Calculated properties

* cubic potassium iodide (100) deposited on tetragonal AgYTe2(001): r2SCAN+rVV10 with HSE06 band edges hole barrier from KI into AgYTe2 -1.67 eV, electron barrier from AgYTe2 into KI 1.61 eV
* cubic gallium phosphide (110) deposited on cubic SiGe(110): r2SCAN+rVV10 with HSE06 band edges (remark: not checked against measurements) hole barrier from GaP into SiGe -0.82 eV, electron barrier from SiGe into GaP 0.38 eV
* tetragonal HgCdTe2(100) [zincblende (110)] deposited on tetragonal silver indium telluride (110), fit 2: r2SCAN+rVV10 with dielectric-dependent hybrid r2SCAN band edges (remark: not checked against measurements) hole barrier from HgCdTe2 into AgInTe2 -0.04 eV, electron barrier from AgInTe2 into HgCdTe2 -0.46 eV
* P4/nmm AgLaOS(001) on F-43m InAs(100): r2SCAN+rVV10 with HSE06 band edges hole barrier from AgLaOS into InAs -0.44 eV, electron barrier from InAs into AgLaOS 1.66 eV
* R-3m GeSb2Te4(0001) on R-3m CdCN2(01-12): r2SCAN+rVV10 with HSE06 band edges hole barrier from GeSb2Te4 into CdCN2 0.959 eV, electron barrier from CdCN2 into GeSb2Te4 -2.41 eV
* P-4m2 InGaAs2(100) [zincblende (110)] on P-4m2 AlGaAs2(100) [zincblende (110)]: r2SCAN+rVV10 (remark: not checked against measurements) hole barrier from InGaAs2 into AlGaAs2 0.39 eV, electron barrier from AlGaAs2 into InGaAs2 -0.74 eV
* F-43m CdS(110) on I-42d ZnGeAs2(110): r2SCAN+rVV10 with HSE06 band edges hole barrier from CdS into ZnGeAs2 -1.48 eV, electron barrier from ZnGeAs2 into CdS -0.393 eV
* monoclinic scandium tantalate (010) deposited on orthorhombic Na2PtO2(011): r2SCAN+rVV10 with HSE06 band edges hole barrier from ScTaO4 into Na2PtO2 -2.19 eV, electron barrier from Na2PtO2 into ScTaO4 0.42 eV
* monoclinic tantalum oxynitride (100) deposited on rhombohedral bismuth selenide (0001): r2SCAN+rVV10 with HSE06 band edges hole barrier from TaON into Bi2Se3 -1.58 eV
* P63mc CdS(10-10) on I41/amd HfSiO4(100): r2SCAN+rVV10 with HSE06 band edges hole barrier from CdS into HfSiO4 3.05 eV, electron barrier from HfSiO4 into CdS -2.05 eV
* cubic sodium fluoride (100) deposited on cubic magnesium scandium sulfide (100): r2SCAN+rVV10 with HSE06 band edges hole barrier from NaF into MgSc2S4 -2.90 eV, electron barrier from MgSc2S4 into NaF 3.32 eV
* F-43m ZnS(100) on P63mc BeO(10-10): r2SCAN+rVV10 with HSE06 band edges hole barrier from ZnS into BeO 3.27 eV, electron barrier from BeO into ZnS -2.92 eV
* P42/mnm SnO2(110) on P41212 TeO2(101): r2SCAN+rVV10 with HSE06 band edges hole barrier from SnO2 into TeO2 -1.10 eV, electron barrier from TeO2 into SnO2 -2.37 eV
* P42/nmc HfO2(101) on I41/amd NbBO4(100): r2SCAN+rVV10 with HSE06 band edges hole barrier from HfO2 into NbBO4 -0.33 eV, electron barrier from NbBO4 into HfO2 1.67 eV
* tetragonal silver indium sulfide (101) deposited on monoclinic scandium niobate (010): r2SCAN+rVV10 with HSE06 band edges hole barrier from AgInS2 into ScNbO4 2.38 eV, electron barrier from ScNbO4 into AgInS2 -1.31 eV
* orthorhombic Sr2PdO3(001) deposited on tetragonal Mg2NF(101): r2SCAN+rVV10 with HSE06 band edges hole barrier from Sr2PdO3 into Mg2NF -0.45 eV, electron barrier from Mg2NF into Sr2PdO3 -2.09 eV